DFT results

LaInOSe2 in Aem2, (110) surface, 5.3 Å film by HSE06 → average distance from each atom to its closest neighbor 2.391 Å, separation of the film's two opposite outermost atomic planes 6.602 Å, closest atom–atom distance 2.155 Å
ε-InSe, holes by HSE06 + SOC → largest ratio of power factor to scattering time at 300 K 5.4 ×10¹⁰ W/(m K² s)